With r²SCAN+rVV10, we obtain for Ti3Zn2Ga (P4/mmm) (remark: the crystal is unstable) an exothermicity of the F₂ uptake reaction of 10.87 eV per molecule.

Calculations on Mo₂IrNi (Pmmm, no. 47) with r2SCAN yield a bulk modulus K of 293 GPa.

Calculations on V2FeRh3 (Cmmm) with r2SCAN yield an electric field gradient Vzz at V of 0.45 ×10²¹ V/m², an electric field gradient asymmetry η at the vanadium nucleus of 0.85, a magnitude of the V quadrupole coupling constant of 0.564 MHz, a highest-frequency V NQR line of 0.112 MHz, an electric field gradient Vzz at Fe of 1.86 ×10²¹ V/m² and an electric field gradient asymmetry η at the iron nucleus of 0.48.

Calculations on Sr₆SnSiNF (F4̄3m, no. 216) with HSE06 yield a calculated direct gap Eg,dir of 0.378 eV.